{"compound": "La3Mg2In3", "space_group": "No. 71", "method": "r²SCAN", "energy above the ground-state hull [meV per atom]": 116, "cohesive energy Ec [eV/atom]": 3.26, "D(EF) [per eV per atom]": 0.52, "γ_bare [mJ/(mol K²)]": 9.76, "ρ_calc [g/cm3]": 5.98}
{"compound": "YMgPt", "space_group": "No. 62", "method": "r²SCAN", "energy above the ground-state hull [meV per atom]": 0.0, "cohesive energy Ec [eV/atom]": 4.85, "D(EF) [per eV per atom]": 0.49, "γ_bare [mJ/(mol K²)]": 3.45, "ρ_calc [g/cm3]": 8.04, "ΔEf with SOC [eV/atom]": -1.001}
{"compound": "Nb7Se12", "space_group": "No. 12", "method": "r2SCAN+rVV10", "energy above the ground-state hull [meV per atom]": 11, "cohesive energy Ec [eV/atom]": 5.23, "D(EF) [per eV per atom]": 0.48, "γ_bare [mJ/(mol K²)]": 21.5, "ρ_calc [g/cm3]": 6.53}
{"compound": "IrPtB", "space_group": "P21/m", "method": "r²SCAN", "energy above the ground-state hull [meV per atom]": 77, "cohesive energy Ec [eV/atom]": 6.54, "D(EF) [per eV per atom]": 0.40, "γ_bare [mJ/(mol K²)]": 2.85, "ρ_calc [g/cm3]": 17.29, "ΔEf with SOC [eV/atom]": -0.186}
{"compound": "Y2Pd3Ga4Al", "space_group": "No. 115", "method": "r²SCAN", "energy above the ground-state hull [meV per atom]": 76, "cohesive energy Ec [eV/atom]": 4.34, "D(EF) [per eV per atom]": 0.51, "γ_bare [mJ/(mol K²)]": 11.9, "ρ_calc [g/cm3]": 7.26}
{"compound": "Ta3CoGa2C", "space_group": "No. 227", "method": "r²SCAN", "energy above the ground-state hull [meV per atom]": 0.0, "cohesive energy Ec [eV/atom]": 6.52, "D(EF) [per eV per atom]": 0.37, "γ_bare [mJ/(mol K²)]": 6.02, "ρ_calc [g/cm3]": 13.15, "ΔEf with SOC [eV/atom]": -0.540}
{"compound": "Cr5Se8", "space_group": "P-3m1", "method": "r²SCAN", "energy above the ground-state hull [meV per atom]": 23, "cohesive energy Ec [eV/atom]": 3.68, "D(EF) [per eV per atom]": 0.28, "γ_bare [mJ/(mol K²)]": 8.7, "ρ_calc [g/cm3]": 5.62}
{"compound": "Sc5Pt9Ge7", "space_group": "No. 174", "method": "r²SCAN", "energy above the ground-state hull [meV per atom]": 8, "cohesive energy Ec [eV/atom]": 5.66, "D(EF) [per eV per atom]": 0.19, "γ_bare [mJ/(mol K²)]": 9.2, "ρ_calc [g/cm3]": 11.67, "ΔEf with SOC [eV/atom]": -0.951}
{"compound": "LiSc3Ru2", "space_group": "No. 123", "method": "r²SCAN", "energy above the ground-state hull [meV per atom]": 18, "cohesive energy Ec [eV/atom]": 4.83, "D(EF) [per eV per atom]": 0.48, "γ_bare [mJ/(mol K²)]": 6.78, "ρ_calc [g/cm3]": 5.07}
{"compound": "La12YMg3", "space_group": "No. 123", "method": "r²SCAN", "energy above the ground-state hull [meV per atom]": 33, "cohesive energy Ec [eV/atom]": 3.55, "D(EF) [per eV per atom]": 1.01, "γ_bare [mJ/(mol K²)]": 37.9, "ρ_calc [g/cm3]": 5.42}
{"compound": "LaCo4Cu", "space_group": "No. 187", "method": "r²SCAN", "energy above the ground-state hull [meV per atom]": 121, "cohesive energy Ec [eV/atom]": 4.40, "D(EF) [per eV per atom]": 0.73, "γ_bare [mJ/(mol K²)]": 10.32, "ρ_calc [g/cm3]": 8.30}
{"compound": "Zr5TiIn3", "space_group": "No. 193", "method": "r²SCAN", "energy above the ground-state hull [meV per atom]": 21, "cohesive energy Ec [eV/atom]": 4.79, "D(EF) [per eV per atom]": 0.83, "γ_bare [mJ/(mol K²)]": 17.55, "ρ_calc [g/cm3]": 7.13}
{"compound": "Y5Ir4Cu", "space_group": "No. 123", "method": "r²SCAN", "energy above the ground-state hull [meV per atom]": 30, "cohesive energy Ec [eV/atom]": 6.05, "D(EF) [per eV per atom]": 0.34, "γ_bare [mJ/(mol K²)]": 7.9, "ρ_calc [g/cm3]": 10.51, "ΔEf with SOC [eV/atom]": -0.731}
{"compound": "Ba3Sr3Ca", "space_group": "No. 176", "method": "r²SCAN", "energy above the ground-state hull [meV per atom]": 0.0, "cohesive energy Ec [eV/atom]": 1.98, "D(EF) [per eV per atom]": 0.36, "γ_bare [mJ/(mol K²)]": 6.02, "ρ_calc [g/cm3]": 2.91}
{"compound": "Fe5Ni6Zn", "space_group": "No. 71", "method": "r²SCAN", "energy above the ground-state hull [meV per atom]": 25, "cohesive energy Ec [eV/atom]": 4.50, "D(EF) [per eV per atom]": 0.57, "γ_bare [mJ/(mol K²)]": 16.2, "ρ_calc [g/cm3]": 8.54}
{"compound": "Th3VN6", "space_group": "No. 36", "method": "r²SCAN", "energy above the ground-state hull [meV per atom]": 8, "cohesive energy Ec [eV/atom]": 6.73, "D(EF) [per eV per atom]": 0.33, "γ_bare [mJ/(mol K²)]": 7.8, "ρ_calc [g/cm3]": 8.81, "ΔEf with SOC [eV/atom]": -1.610}